Calculations on WC (tungsten monocarbide) [P6_3/mmc] with GGA-PBE yield a unit cell volume of 42.51 Å³ and a number of atoms in the cell of 4.
Calculations on Mo6PtAl [Pm-3] with GGA-PBE yield a unit cell volume of 124.3 Å³, a number of formula units Z of 1 and a volume per atom of 15.54 Å³.
Calculations on Y2WO6 [Ccce] with r²SCAN yield a unit cell volume of 463.7 Å³ and a number of atoms in the cell of 36.
Calculations on clausthalite (lead monoselenide) with PET-OMat-S (machine-learned potential) yield a unit cell volume (Z = 4) of 240.3 Å³ and a volume per atom of 30.04 Å³.
With LDA, we obtain for Rb2TeO4 (rubidium tellurate) [I4/mmm] a unit cell volume (Z = 2) of 213.0 Å³.
With r²SCAN, we obtain for Nb4AuSnB2 [P-6m2] a unit cell volume (Z = 1) of 127.5 Å³.
Calculations on Ba4ZnAg2Al [C2] with r²SCAN yield a unit cell volume of 1165 Å³, a number of atoms in the cell of 32 and a volume per atom of 36.40 Å³.
With r²SCAN, we obtain for Nb5Te4 [I4/m] a unit cell volume of 399.3 Å³, a number of atoms in the cell of 18 and a volume per atom of 22.18 Å³.
Calculations on Fe2CoRu [Fm-3m] with OFR2 yield a unit cell volume of 194.7 Å³, a number of atoms in the cell of 16 and a volume per atom of 12.17 Å³.
Calculations on ZrCu3S4 [P-43m] with r2SCAN+SOC yield a unit cell volume of 170.5 Å³ and a number of formula units Z of 1.
With r²SCAN, we obtain for Rb2AgCuTe2 [P-6m2] a unit cell volume of 198.0 Å³, a number of formula units Z of 1 and a volume per atom of 33.00 Å³.
With PET-OMat-S (machine-learned potential), we obtain for Sc5Pt4In [P4/mmm] a unit cell volume (Z = 1) of 190.3 Å³.